DFT results

MgZnSe2 (space group #31) by r2SCAN and r2SCAN+rVV10 → largest Pockels coefficient 1.80 pm/V, largest n3r 21.6 pm/V, largest n3r over the permittivity along the field 2.71 pm/V